Calculated properties

DFT (PBEsol) gives Mg (Im$\bar{3}$m, #229) a unit cell volume of 44.92 Å³ and a number of atoms in the cell of 2.
DFT (PBEsol) predicts that Ba2BiTaO6 (C2/m) has a conventional cell volume (20 atoms) of 313.3 Å³.
DFT (PBEsol) predicts that ferroelectric LiNbO3 (R3c) has a unit cell volume (hexagonal axes) of 317.9 Å³ and a number of atoms in the cell of 30.
DFT (PBEsol) predicts that CsNaMgPb (Ama2, #40) has a unit-cell volume of 635.8 Å³ and a number of atoms in the cell of 16.
DFT (PBE) predicts that Ge5C7 (P3m1) has a unit cell volume of 139.9 Å³, a number of formula units Z of 1 and a volume per atom of 11.66 Å³.
r2SCAN-L predicts that LuPtGe3 (I4mm) has a cell volume of 195.4 Å³ and a number of formula units Z of 2.
SevenNet-l3i5 (machine-learned potential) predicts that MnAu3 (P63/mmc) (remark: not the ground state) has a unit cell volume (Z = 2) of 135.9 Å³.
optB86b-vdW gives Cs2PdBr6 (P-3m1) a unit cell volume (Z = 1) of 297.2 Å³.